{"compound": "ScC", "space_group": "Pmmn", "method": "r2SCAN, harmonic", "lowest optical phonon at Γ (negative if imaginary) by r2SCAN [cm⁻¹]": 180, "highest phonon at Γ without the LO shift by r2SCAN [cm⁻¹]": 795, "lowest phonon among the waves that double the cell (negative if imaginary) by r2SCAN [cm⁻¹]": 119, "most imaginary phonon (negative, or 0 if there is none) by r2SCAN [cm⁻¹]": 0, "top of the phonon spectrum by r2SCAN [cm⁻¹]": 802, "mean phonon frequency by r2SCAN [cm⁻¹]": 377}
{"compound": "TiHg2", "space_group": "P-3m1", "method": "r2SCAN, harmonic", "lowest optical phonon at Γ (negative if imaginary) by r2SCAN [cm⁻¹]": 19, "highest phonon at Γ without the LO shift by r2SCAN [cm⁻¹]": 150, "lowest phonon among the waves that double the cell (negative if imaginary) by r2SCAN [cm⁻¹]": 11, "most imaginary phonon (negative, or 0 if there is none) by r2SCAN [cm⁻¹]": 0, "top of the phonon spectrum by r2SCAN [cm⁻¹]": 180, "mean phonon frequency by r2SCAN [cm⁻¹]": 101}
{"compound": "Ag2ZnSiS4", "space_group": "P1", "method": "r2SCAN, harmonic", "lowest optical phonon at Γ (negative if imaginary) by r2SCAN [cm⁻¹]": 33, "highest phonon at Γ without the LO shift by r2SCAN [cm⁻¹]": 522, "lowest phonon among the waves that double the cell (negative if imaginary) by r2SCAN [cm⁻¹]": 29, "most imaginary phonon (negative, or 0 if there is none) by r2SCAN [cm⁻¹]": 0, "top of the phonon spectrum by r2SCAN [cm⁻¹]": 532, "mean phonon frequency by r2SCAN [cm⁻¹]": 216}
{"compound": "CaAl2O4", "space_group": "Cmcm", "method": "r2SCAN, harmonic", "lowest optical phonon at Γ (negative if imaginary) by r2SCAN [cm⁻¹]": 89, "highest phonon at Γ without the LO shift by r2SCAN [cm⁻¹]": 781, "lowest phonon among the waves that double the cell (negative if imaginary) by r2SCAN [cm⁻¹]": 59, "most imaginary phonon (negative, or 0 if there is none) by r2SCAN [cm⁻¹]": 0, "top of the phonon spectrum by r2SCAN [cm⁻¹]": 853, "mean phonon frequency by r2SCAN [cm⁻¹]": 429}
{"compound": "TmScRh2Te2", "space_group": "P-4m2", "system": "element: Te", "method": "r2SCAN+rVV10, harmonic", "lowest optical phonon at Γ (negative if imaginary) by r2SCAN [cm⁻¹]": 107, "highest phonon at Γ without the LO shift by r2SCAN [cm⁻¹]": 236, "lowest phonon among the waves that double the cell (negative if imaginary) by r2SCAN [cm⁻¹]": 55, "most imaginary phonon (negative, or 0 if there is none) by r2SCAN [cm⁻¹]": 0, "top of the phonon spectrum by r2SCAN [cm⁻¹]": 248, "mean phonon frequency by r2SCAN [cm⁻¹]": 148}
{"compound": "Li2MgSi", "space_group": "P-43m", "system": "element: Li", "method": "r2SCAN, harmonic", "lowest optical phonon at Γ (negative if imaginary) by r2SCAN [cm⁻¹]": 99, "highest phonon at Γ without the LO shift by r2SCAN [cm⁻¹]": 425, "lowest phonon among the waves that double the cell (negative if imaginary) by r2SCAN [cm⁻¹]": 90, "most imaginary phonon (negative, or 0 if there is none) by r2SCAN [cm⁻¹]": 0, "top of the phonon spectrum by r2SCAN [cm⁻¹]": 449, "mean phonon frequency by r2SCAN [cm⁻¹]": 260}